DFT results

Zn5IrLa2 (space group Cmcm, no. 63); r²SCAN; unit cell volume 639.4 Å³; number of atoms in the cell 32